Simulation summary

C16H8Te3 [P212121]; r2SCAN+D3(BJ); atomic volume 13.5 A^3/atom
ordered Zr0.5Ti0.5Si [Pmn21]; SevenNet-l3i5 (machine-learned potential); atomic volume 16.5 A^3/atom
ScLaS2 [R3m]; r2SCAN; atomic volume 21.7 A^3/atom
Ca4N2ClI [P-6m2], -1% uniaxial strain along [11-20]; PET-OMat-S (machine-learned potential); atomic volume 21.1 A^3/atom